Calculated properties

compound, symmetry, functional, result
Ti3S3Se2Te, R3, vdW-DF-C09, unit cell volume (hexagonal axes) 562.8 Å³; number of formula units Z 3
TiO2, I4/mmm, r2SCAN, unit cell volume (24 atoms) 600.0 Å³; volume per atom 25.00 Å³
Zr2Pt3S2Se8, P-3m1, PBE+D3(BJ), unit cell volume (Z = 1) 322.0 Å³
Si3C2Ge, P3m1, PBE, unit cell volume 159.4 Å³; number of formula units Z 2
Hf6Sb2As, P-62m, r²SCAN+SOC, unit cell volume 187.2 Å³; number of atoms in the cell 9
FeCo2Pt9, P4/mmm, r2SCAN, unit cell volume (12 atoms) 174.8 Å³; volume per atom 14.57 Å³
Cs2SiH6, Fm-3m, MS2, unit cell volume (36 atoms) 608.2 Å³
ZrSnO4, Cmmm, r²SCAN+D3(BJ)-ATM, unit cell volume 149.5 Å³; number of formula units Z 2
Al2NP, Cm, LDA, unit cell volume (24 atoms) 347.7 Å³; volume per atom 14.49 Å³
ordered In0.5Al0.5N, P3m1, MACE-MPA-0 (machine-learned potential), unit cell volume (16 atoms) 211.4 Å³
SrBi2, Cmcm, r2SCAN, unit cell volume 409.3 Å³; number of atoms in the cell 12; volume per atom 34.11 Å³
ThIrSb, F-43m, r²SCAN+rVV10, unit cell volume (12 atoms) 302.5 Å³; volume per atom 25.21 Å³